DFT results

Fe$_{7}$Mn$_{2}$ (space group P$\bar{3}$m1, no. 164) by DFT-r2SCAN => unit cell volume 112.6 Å³, number of formula units Z 1
BiHgNaCs (space group R3m, no. 160) by DFT-PBEsol => unit cell volume (hexagonal axes) 479.2 Å³, number of formula units Z 3, volume per atom 39.93 Å³
K8LiTe (space group P-3m1) by DFT-r2SCAN => unit cell volume (20 atoms) 1266 Å³
Al₂InGaN₄ (space group Amm2) by HSE12s+SOC => unit cell volume 186.9 Å³, number of formula units Z 2
Ba2MgS2Cl2 (space group I4/mmm) by r²SCAN+D3(BJ) => unit cell volume (14 atoms) 382.5 Å³, volume per atom 27.32 Å³
BiPbPd (space group P2$_{1}$3, no. 198) by DFT-r2SCAN => unit cell volume (12 atoms) 311.8 Å³
Co$_{4}$Fe$_{3}$V$_{2}$ (space group C2/m, no. 12) by DFT-r2SCAN => unit cell volume (18 atoms) 211.1 Å³, volume per atom 11.73 Å³
LaIn3S6 (space group P21/m) by r²SCAN+rVV10 => unit cell volume 446.2 Å³, number of atoms in the cell 20
V$_{3}$ScMg$_{2}$N$_{6}$ (space group C2/m, no. 12) by DFT-r2SCAN => unit cell volume (Z = 2) 226.8 Å³
BeGeP$_{2}$ (space group Pna2$_{1}$, no. 33) by DFT-HSE06 => unit cell volume (16 atoms) 278.1 Å³
AlPtCa (space group P$\bar{6}$2m, no. 189) by DFT-HSE06 => unit cell volume (Z = 3) 178.1 Å³
PZT 60/40 (Pb$_{5}$Zr$_{3}$Ti$_{2}$O$_{15}$) (space group R3m, no. 160) by DFT-PBE => unit cell volume (hexagonal axes, 75 atoms) 1062 Å³